Simulation summary

Crystal	Space group	Functional	Reflectance at 450 nm [%]	Reflectance at 550 nm [%]	Reflectance at 633 nm [%]	Reflectance at 650 nm [%]
AlNb4Ta5	C2/m	r2SCAN	50	59	66	67
Ru3Sc3Ce	R3m	r2SCAN	53	54	55	55